DFT results

crystal, space group, theory, result
Nb3Se5Cl7, "P2_1/m, no. 11", r²SCAN+D4, unit cell volume (30 atoms) 765.9 Å³; volume per atom 25.53 Å³
Zn2Si2Bi3Sb, "C2, no. 5", GGA-PBEsol, unit cell volume 469.8 Å³; number of formula units Z 2
TaScN2, "R3m, no. 160", PET-MAD-S 1.6 (machine-learned potential), "unit cell volume (hexagonal axes, Z = 3) 130.8 Å³"
BeCa3Ge6, "Pm, no. 6", HSE06, unit cell volume 226.1 Å³; number of atoms in the cell 10